TaTiAlO₆ [P4̄2₁m] was studied in r2SCAN, where its unit-cell volume equals 186.5 Å³ and its number of formula units Z equals 2.
Within r2SCAN, CdBaAsF [P4/nmm] is found to have a volume of the unit cell (8 atoms) of 187.6 Å³.